HSE06 with spin–orbit coupling predicts that the In0.3125Ga0.6875As0.125Sb0.875/In0.125Al0.875As0.1875Sb0.8125 heterojunction (substrate: GaSb(001)) has an Ec(In0.125Al0.875As0.1875Sb0.8125) - Ec(In0.3125Ga0.6875As0.125Sb0.875) of 0.683 eV, an Ev(In0.3125Ga0.6875As0.125Sb0.875) - Ev(In0.125Al0.875As0.1875Sb0.8125) of 0.469 eV, a computed band gap Eg of In0.3125Ga0.6875As0.125Sb0.875 of 0.333 eV and a computed band gap Eg of In0.125Al0.875As0.1875Sb0.8125 of 1.49 eV. HSE06 with spin–orbit coupling gives Al0.75Ga0.25As0.875P0.125/In0.5Al0.5P on GaAs(001) an Ec(In0.5Al0.5P) - Ec(Al0.75Ga0.25As0.875P0.125) of -0.062 eV, an Ev(Al0.75Ga0.25As0.875P0.125) - Ev(In0.5Al0.5P) of 0.308 eV, a computed band gap Eg of Al0.75Ga0.25As0.875P0.125 of 1.954 eV and a computed band gap Eg of In0.5Al0.5P of 2.199 eV. HSE06 with spin–orbit coupling gives In0.1875Al0.8125N/GaN on GaN(0001) an Ec(GaN) - Ec(In0.1875Al0.8125N) of -0.311 eV and a computed band gap Eg of GaN of 3.22 eV. HSE06 with spin–orbit coupling predicts that GaN/Al0.75Ga0.25N on GaN(0001) has an Ec(Al0.75Ga0.25N) - Ec(GaN) of 0.895 eV, a computed band gap Eg of GaN of 3.22 eV and a computed band gap Eg of Al0.75Ga0.25N of 4.54 eV. HSE06 with spin–orbit coupling gives In0.4375Ga0.5625Sb/AlSb on In0.125Al0.875Sb(001) an Ec(AlSb) - Ec(In0.4375Ga0.5625Sb) of 0.674 eV, an Ev(In0.4375Ga0.5625Sb) - Ev(AlSb) of 0.509 eV, a computed band gap Eg of In0.4375Ga0.5625Sb of 0.279 eV and a computed band gap Eg of AlSb of 1.46 eV. HSE06 with spin–orbit coupling gives GaN/In0.25Ga0.75N on GaN(0001) an Ec(In0.25Ga0.75N) - Ec(GaN) of -0.660 eV, a computed band gap Eg of GaN of 3.223 eV and a computed band gap Eg of In0.25Ga0.75N of 2.295 eV. HSE06 with spin–orbit coupling gives the InAs1−xSbx (x = 0.25)/GaSb heterojunction (substrate: GaSb(001)) an Ec(GaSb) - Ec(InAs0.75Sb0.25) of 0.826 eV, an Ev(InAs0.75Sb0.25) - Ev(GaSb) of -0.295 eV, a computed band gap Eg of InAs0.75Sb0.25 of 0.059 eV and a computed band gap Eg of GaSb of 0.589 eV. a dielectric-dependent hybrid with spin–orbit coupling gives the K0.5Na0.5Ta0.5Sb0.5O3/LaAlO3 heterojunction (substrate: LSAT(001)) (remark: this method failed a lab check: barrier for electrons) an Ec(LaAlO3) - Ec(K0.5Na0.5Ta0.5Sb0.5O3) of 0.634 eV. a dielectric-dependent hybrid with spin–orbit coupling gives SrTiO3/LaAl0.25Sc0.75O3 on K0.5Ag0.5NbO3(001) (remark: this method failed a lab check: barrier for electrons) an Ec(LaAl0.25Sc0.75O3) - Ec(SrTiO3) of 2.669 eV. HSE06 with spin–orbit coupling gives the InxGa1−xN (x = 0.0625)/In0.25Al0.1875Ga0.5625N heterojunction (substrate: GaN(0001)) an Ec(In0.25Al0.1875Ga0.5625N) - Ec(In0.0625Ga0.9375N) of -0.280 eV, a computed band gap Eg of In0.0625Ga0.9375N of 2.96 eV and a computed band gap Eg of In0.25Al0.1875Ga0.5625N of 2.68 eV. HSE06 with spin–orbit coupling predicts that CdS0.875Se0.125/Hg0.5625Cd0.4375S on InP(001) has an Ec(Hg0.5625Cd0.4375S) - Ec(CdS0.875Se0.125) of -0.645 eV, an Ev(CdS0.875Se0.125) - Ev(Hg0.5625Cd0.4375S) of -0.279 eV, a computed band gap Eg of CdS0.875Se0.125 of 1.969 eV and a computed band gap Eg of Hg0.5625Cd0.4375S of 1.044 eV. HSE06 with spin–orbit coupling gives the In0.625Al0.375As0.6875P0.3125/InP heterojunction (substrate: InP(001)) an Ec(InP) - Ec(In0.625Al0.375As0.6875P0.3125) of -0.180 eV, an Ev(In0.625Al0.375As0.6875P0.3125) - Ev(InP) of 0.159 eV, a computed band gap Eg of In0.625Al0.375As0.6875P0.3125 of 1.405 eV and a computed band gap Eg of InP of 1.384 eV.